Computed values

According to r2SCAN+rVV10, K$_2$Nd$_2$PaSe$_6$ (C2/m, #12) has a magnitude of the Pa spin magnetic moment with spin-orbit coupling, excluding 4f moments of 0.93 μ_B and a net non-4f spin moment including spin–orbit interaction of 0.95 μB per formula unit.

According to r²SCAN, CuNd₂O₁₄S₂Te₂ (#2) has a magnitude of the Cu spin magnetic moment with spin-orbit coupling, excluding 4f moments of 0.69 μ_B.